DFT results

Cs2H2SSe [#1] by DFT-r2SCAN → conventional cell volume (Z = 1) 196.8 Å³
zinc-blende SnSi by DFT-PBE → unit cell volume (8 atoms) 223.6 Å³